DFT results

- CaTaIr [#129]: r²SCAN (remark: metallic, and in good metals electrons carry most of the heat) carrier thermal conductivity at 300 K according to the Wiedemann–Franz law 44 W m-1 K-1, bulk-to-shear modulus ratio 2.33, longitudinal sound velocity 3.77 km/s, transverse acoustic velocity 1.97 km/s, average elastic wave velocity vm 2.20 km/s, Debye temperature 229 K, glass limit of κ_lat 0.52 W m-1 K-1
- Sr2NiPt4Si3 [#115]: r²SCAN Pt–Si nearest-neighbor distance 2.42 Å, Ni–Pt nearest-neighbor distance 2.49 Å, Sr–Ni nearest-neighbor distance 3.22 Å
- Ba2MnCrO6 [#12]: r2SCAN+U average Bader charge of Ba 1.65 e, average Bader charge of Mn 1.89 e, average Bader charge of Cr 1.99 e, average Bader charge of O -1.20 e
- ZrNbSb [Pnma]: r²SCAN density ρ 8.08 g/cm³, energy above the convex hull of competing phases 7 meV atom⁻¹, cohesion energy 5.51 eV/atom, density of states at the Fermi energy 0.45 per eV per atom
- LaAuOTe [#67]: r²SCAN a-axis hole mass mh,a 0.22 m_0, b-axis hole mass mh,b 0.33 m_0, hole effective mass along the c axis 1.8 m_0
- KB5O6(OH)4·2H2O [#41]: r2SCAN+rVV10 and r2SCAN second-order elastic constant C44 10.3 GPa, second-order elastic constant C55 4.9 GPa, second-order elastic constant C66 7.6 GPa
- BP [#194], pressurized to 2 GPa: PET-OMat-S (machine-learned potential) lowest zone-centre optic mode frequency (negative when imaginary) -467.4 cm-1
- Tl2TeBr6 [#128]: r2SCAN+rVV10 thallium 6s occupation number per atom 2.0, occupied Tl 6s band center relative to the valence band maximum -3.69 eV, thallium 6p occupation number per atom 0.7, tellurium 5s occupation number per atom 2.0, occupied Te 5s band center relative to the valence band maximum -10.81 eV, tellurium 5p occupation number per atom 2.8
- BaPd2S4 [P21/m], at 600 K: r²SCAN ω at 50% κph accumulation 41 cm-1, ω at 90% κph accumulation 141 cm-1
- BiGa2Se4 [P4/nnc]: r2SCAN+rVV10 and r2SCAN strongest infrared line wavenumber 243 cm-1, integrated molar absorption coefficient of the strongest IR band 561 km/mol, sum of infrared (IR) band intensities 1742 km/mol, highest infrared-active longitudinal optical mode frequency 296 cm-1
- BaNiN3 [C2/m]: r²SCAN hole eff. mass (2° from a) 3.2 m_0, b-axis hole mass mh,b 26 m_0
- Rb2KPaO4 [P2/m]: r²SCAN ΔEf -2.6 eV/atom